Simulation summary

[r²SCAN+rVV10] AlInNa2Te4 (space group I-4, #82): formation enthalpy = -0.76 eV per atom
[r2SCAN meta-GGA] InPd5Sc6 (space group Immm, #71): Im ε_inter at ħω = 0.5 eV = 68, Im ε_inter at ħω = 0.75 eV = 27, Im ε_inter at ħω = 1 eV = 14, Im ε_inter at ħω = 1.25 eV = 9.4, Im ε_inter at ħω = 1.5 eV = 7.7, Im ε_inter at ħω = 2 eV = 6.4
[r2SCAN meta-GGA] NiCoMo (space group P3m1, #156) (remark: doubtful: it includes the strain energy of another functional's geometry): formation enthalpy = 0.29 eV per atom
[r²SCAN+rVV10 with HSE06 band edges] hafnium nitride bromide/indium monoselenide van der Waals heterostructure: Ec(HfNBr) - Ec(InSe) = 0.00810 eV
[GGA-PBEsol] Ni6VTi (space group Cmmm, #65): lowest zone-centre optic mode frequency (negative when imaginary) = 137.6 1/cm
[r2SCAN meta-GGA] WMgGdNaO6 (space group P21, #4): Vzz at the Na nucleus = -0.70 ×10²¹ V/m², EFG asymmetry (Na) = 0.73, unsigned quadrupole coupling constant (QCC) of Na = 1.75 MHz, highest ν_NQR(Na) = 0.949 MHz, Vzz at the Gd nucleus = -11.5 ×10²¹ V/m², EFG asymmetry (Gd) = 0.09
[r2SCAN meta-GGA] HgHf2(101) surface (space group I4/mmm, #139), terminated by a half-occupied layer of Hg over Hf: surface formation energy = 1.90 J/m²
[r2SCAN meta-GGA] PdIrP (space group P4/nmm, #129), Ir-193 Mossbauer data: Ir isomer shift relative to Ir metal = -0.77 mm/s